Calculated properties

crystal; space group; theory; formation energy from the elements [eV per atom]
RbCd4As3; P4/mmm; r2SCAN; -0.3
CuHgSeI; P2/m; HSE06+D3; -0.3